Task: estimate the PET-OMat-S (machine-learned potential) result for UIr2Ge2 in P4/nmm (remark: not the ground state).
Answer: unit-cell volume (Z = 2) 179.7 Å³

Q: What does SCAN give for zinc-blende ZnS in F-43m?
A: The unit-cell volume (Z = 4) is 155.2 Å³.

Task: estimate the r²SCAN result for La8Ni3CoO16 in C2/m.
Answer: unit-cell volume 761.6 Å³ and number of formula units Z 2

Q: What does r²SCAN give for PaSiSe in P4/nmm?
A: The unit-cell volume (Z = 2) is 129.6 Å³ and the volume per atom is 21.60 Å³.

Q: What does r²SCAN give for La2Ru in Pnma?
A: The unit-cell volume is 384.5 Å³ and the number of atoms in the cell is 12.

Q: What does WC give for MnBi in P63/mmc?
A: The unit-cell volume is 89.87 Å³, the number of atoms in the cell is 4 and the volume per atom is 22.47 Å³.

Task: estimate the rev-vdW-DF2 result for InAsS in C2/m.
Answer: unit-cell volume 316.6 Å³, number of atoms in the cell 12 and volume per atom 26.38 Å³

Q: What does HSE give for K2BaMoWO8 in R3m?
A: The unit-cell volume (hexagonal axes) is 690.5 Å³ and the number of atoms in the cell is 39.

Task: estimate the r²SCAN+rVV10 result for Ag2MgSnSe4 in I-42m.
Answer: unit-cell volume (Z = 2) 431.5 Å³

Q: What does HSE give for BaSnSi5N8 in Cm?
A: The unit-cell volume is 388.8 Å³ and the number of atoms in the cell is 30.

Task: estimate the r²SCAN result for KNa3(N3)4 in P422.
Answer: unit-cell volume (16 atoms) 215.2 Å³

Task: estimate the rVV10 result for Tl4SSe in C2/m.
Answer: unit-cell volume 387.4 Å³, number of formula units Z 2 and volume per atom 32.28 Å³